Simulation summary

According to DFT-LDA, C14 ScFe2 (P63/mmc) has a net moment of 2.66 μB/formula unit.